First-principles data

Task: estimate the r²SCAN result for SrCa11 (P4/mmm).
Answer: bulk/shear modulus ratio 2.01, longitudinal sound velocity 4.16 km s⁻¹, shear wave velocity 2.28 km s⁻¹, Debye velocity 2.54 km s⁻¹, Debye temperature 214 K and minimal lattice thermal conductivity (k_min) 0.39 W m-1 K-1

Task: estimate the PBEsol + spin-orbit coupling result for Sc3SnB (Pm-3m).
Answer: plasma frequency 1.6 eV, Fermi-surface rms of the electron group velocity 0.26 ×10⁶ m/s, spin-summed density of states at the Fermi energy 0.30 per eV per atom, electron–phonon mass-enhancement parameter λ 0.16, electron-phonon coupling parameter for transport 0.17 and phonon energy at which the cumulative transport electron-phonon coupling reaches half its total 21 meV

Task: estimate the r²SCAN result for Ti4GaC2 (Cmcm) (remark: metallic, and in good metals electrons carry most of the heat).
Answer: electronic thermal conductivity LσT at 300 K (Wiedemann–Franz) 23 W m-1 K-1, bulk/shear modulus ratio 1.48, longitudinal sound velocity 8.07 km s⁻¹, shear wave velocity 4.81 km s⁻¹, Debye velocity 5.33 km s⁻¹, Debye temperature 674 K and minimal lattice thermal conductivity (k_min) 1.8 W m-1 K-1

Q: What does r²SCAN give for ScPdAgZn (F-43m)?
A: The CIELAB lightness L* is 67, the CIELAB a* is 16, the CIELAB b* (+ yellow, − blue) is 4 and the metric chroma C*ab is 17.